Calculated properties

YAg5S4 (Immm)
functional: r2SCAN meta-GGA
Vzz(Y): 1.99 ×10²¹ V/m²
electric field gradient asymmetry η at the yttrium nucleus: 0.59

Pt(110)/1L-MoSe2 junction
functional: r2SCAN+rVV10
work of adhesion W_adh for rigid separation: 1.67 J m-2
interlayer distance: 2.30 Å
contact work function: 5.36 eV
vacuum level shift on adding the 2D layer: -0.667 eV

Nb3W2Ta3 (Imm2), at 12 gigapascals
functional: SCAN
D(E) averaged from about 0.2 eV below to about 0.2 eV above EF: 0.966 states/eV per atom

C7H6O4S (P21/c)
functional: r2SCAN+rVV10 shifted to the HSE06 gap
n∞: 1.81
optical dielectric constant: 3.29
refractive index n (λ = 589 nm): 1.88
birefringence in the long-wavelength limit: 0.460
birefringence value (Δn) at λ = 589 nm: 0.546
νd: 15